## SrSnO3 in R-3
r2SCAN meta-GGA results
elastic constant (C15): 16.4 GPa

## Sr2Pd5In4 in Fmmm
r2SCAN meta-GGA results
elastic constant (C44): 16.5 GPa
elastic constant (C55): 40.0 GPa
elastic constant (C66): 21.0 GPa

## MgAuAl3 in I4mm
r2SCAN meta-GGA results
elastic constant (C11): 115 GPa
elastic constant (C12): 72.6 GPa
elastic constant (C13): 38.7 GPa
elastic constant (C33): 194 GPa
elastic constant (C44): 37.1 GPa
elastic constant (C66): 31.5 GPa

## Sc2Ir2Zn in Immm
r2SCAN meta-GGA results
elastic constant (C44): 22.6 GPa
elastic constant (C55): 46.5 GPa
elastic constant (C66): 38.1 GPa

## C3H5N5 in P21/c
r2SCAN+rVV10 results
elastic constant (C11): 22.6 GPa
elastic constant (C12): 6.3 GPa
elastic constant (C13): 6.5 GPa
elastic constant (C22): 32.4 GPa
elastic constant (C23): 14.3 GPa
elastic constant (C33): 42.1 GPa

## CaMgSc4S8 in R3m
r2SCAN meta-GGA results
elastic constant (C11): 103 GPa
elastic constant (C12): 59.4 GPa
elastic constant (C13): 52.8 GPa
elastic constant (C33): 99.6 GPa
elastic constant (C44): 13.0 GPa
elastic constant (C14): 7.4 GPa

## MnAs2O7 in P21
r2SCAN+U results
elastic constant (C11): 152 GPa
elastic constant (C12): 46.4 GPa
elastic constant (C13): 47.2 GPa
elastic constant (C22): 94.8 GPa
elastic constant (C23): 60.9 GPa
elastic constant (C33): 101 GPa

## Ca3Mn2O7 in Cmc21
r2SCAN+U results
elastic constant (C44): 116 GPa
elastic constant (C55): 95.9 GPa
elastic constant (C66): 95.0 GPa

## Sr2P in Cmce
r2SCAN+rVV10 results
remark: elastically unstable
elastic constant (C44): -1.5 GPa
elastic constant (C55): 4.1 GPa
elastic constant (C66): 17.3 GPa

## Heusler Ni2ZrSn
r2SCAN meta-GGA results
elastic constant (C11): 205 GPa
elastic constant (C12): 141 GPa
elastic constant (C44): 76.5 GPa

## Ba8Pt3Ag2 in C2/m
r2SCAN meta-GGA results
elastic constant (C44): 9.5 GPa
elastic constant (C55): 10.6 GPa
elastic constant (C66): 6.4 GPa
elastic constant (C15): 0.4 GPa
elastic constant (C25): 0.9 GPa
elastic constant (C35): -1.4 GPa

## VRhGe in Pnma
r2SCAN meta-GGA results
elastic constant (C11): 199 GPa
elastic constant (C12): 115 GPa
elastic constant (C13): 126 GPa
elastic constant (C22): 287 GPa
elastic constant (C23): 128 GPa
elastic constant (C33): 329 GPa

## BiCoPtO6 in P-31c
r2SCAN+U results
elastic constant (C11): 291 GPa
elastic constant (C12): 110 GPa
elastic constant (C13): 89.8 GPa
elastic constant (C33): 146 GPa
elastic constant (C44): 102 GPa
elastic constant (C15): 2.9 GPa

## BaLaBS4 in P21/m
r2SCAN meta-GGA results
elastic constant (C46): -3.8 GPa

## C9H8BrNO2 in P-1
r2SCAN+rVV10 results
elastic constant (C24): 1.2 GPa
elastic constant (C25): 0.5 GPa
elastic constant (C26): -1.0 GPa
elastic constant (C34): -4.7 GPa
elastic constant (C35): -9.4 GPa
elastic constant (C36): 2.8 GPa

## Ba3Au3Zn2 in Cmcm
r2SCAN meta-GGA results
elastic constant (C44): 8.1 GPa
elastic constant (C55): 13.1 GPa
elastic constant (C66): 13.0 GPa

## Ca2NiRh3 in R-3m
r2SCAN meta-GGA results
elastic constant (C11): 215 GPa
elastic constant (C12): 106 GPa
elastic constant (C13): 78.1 GPa
elastic constant (C33): 208 GPa
elastic constant (C44): 49.8 GPa
elastic constant (C14): 7.6 GPa

## Zr6CoZn in I4/mmm
r2SCAN meta-GGA results
elastic constant (C11): 147 GPa
elastic constant (C12): 75.1 GPa
elastic constant (C13): 87.3 GPa
elastic constant (C33): 131 GPa
elastic constant (C44): 64.4 GPa
elastic constant (C66): 51.2 GPa

## CsRbBeF4 in P21/m
r2SCAN meta-GGA results
elastic constant (C46): -2.4 GPa

## YbRu2P2 in I4/mmm
r2SCAN meta-GGA results
elastic constant (C11): 320 GPa
elastic constant (C12): 123 GPa
elastic constant (C13): 71.0 GPa
elastic constant (C33): 188 GPa
elastic constant (C44): 87.4 GPa
elastic constant (C66): 153 GPa

## Pd2AgAu9 in P4/mmm
r2SCAN meta-GGA results
elastic constant (C11): 172 GPa
elastic constant (C12): 141 GPa
elastic constant (C13): 144 GPa
elastic constant (C33): 169 GPa
elastic constant (C44): 35.5 GPa
elastic constant (C66): 29.3 GPa

## TeO2 in Fdd2
r2SCAN meta-GGA results
elastic constant (C11): 48.2 GPa
elastic constant (C12): 37.1 GPa
elastic constant (C13): 23.8 GPa
elastic constant (C22): 145 GPa
elastic constant (C23): 16.1 GPa
elastic constant (C33): 41.4 GPa

## Mg2HfO4 in C2/m
r2SCAN meta-GGA results
elastic constant (C46): 34.6 GPa

## HP-KB3O5
r2SCAN meta-GGA results
elastic constant (C46): -46.4 GPa

## CrTiVSe4 in Cm
r2SCAN meta-GGA results
elastic constant (C11): 119 GPa
elastic constant (C12): 33.7 GPa
elastic constant (C13): 30.1 GPa
elastic constant (C22): 125 GPa
elastic constant (C23): 37.0 GPa
elastic constant (C33): 141 GPa

## MgFeB4 in Cmmm
r2SCAN meta-GGA results
elastic constant (C44): 130 GPa
elastic constant (C55): 153 GPa
elastic constant (C66): 162 GPa

## ordered In0.25Al0.75N in Cm
r2SCAN meta-GGA results
elastic constant (C46): -5.1 GPa

## Hf2ZrNi4Ge2Si2 in Immm
r2SCAN meta-GGA results
elastic constant (C11): 321 GPa
elastic constant (C12): 122 GPa
elastic constant (C13): 99.3 GPa
elastic constant (C22): 309 GPa
elastic constant (C23): 92.0 GPa
elastic constant (C33): 349 GPa

## LuFe6Ga6 in Immm
r2SCAN meta-GGA results
elastic constant (C11): 248 GPa
elastic constant (C12): 60.9 GPa
elastic constant (C13): 88.8 GPa
elastic constant (C22): 273 GPa
elastic constant (C23): 51.8 GPa
elastic constant (C33): 255 GPa

## Rh2IrO6 in P42/mnm
r2SCAN meta-GGA results
elastic constant (C11): 317 GPa
elastic constant (C12): 256 GPa
elastic constant (C13): 195 GPa
elastic constant (C33): 589 GPa
elastic constant (C44): 119 GPa
elastic constant (C66): 214 GPa

## VCrIrSi in F-43m
r2SCAN meta-GGA results
elastic constant (C11): 439 GPa
elastic constant (C12): 191 GPa
elastic constant (C44): 105 GPa

## Mn6Ga5Al in Cmmm
r2SCAN meta-GGA results
elastic constant (C11): 182 GPa
elastic constant (C12): 59.2 GPa
elastic constant (C13): 70.7 GPa
elastic constant (C22): 182 GPa
elastic constant (C23): 69.8 GPa
elastic constant (C33): 146 GPa